{"compound": "Ga3InAs2P2", "space_group": "Pmm2", "method": "PET-OMat-S (machine-learned potential)", "unit cell volume [Å³]": 189.0, "number of formula units Z": 1, "volume per atom [Å³]": 23.63}
{"compound": "PdFe2MgO6", "space_group": "R3", "method": "r2SCAN+U", "cell volume V (hexagonal axes) [Å³]": 310.5, "number of formula units Z": 3}
{"compound": "AuCsTe", "space_group": "R-3", "method": "r2SCAN+rVV10", "unit cell volume (hexagonal axes, 54 atoms) [Å³]": 2280, "volume per atom [Å³]": 42.23}
{"compound": "orthorhombic zinc germanium dinitride", "method": "DFT-PBE", "cell volume (16 atoms) [Å³]": 188.4}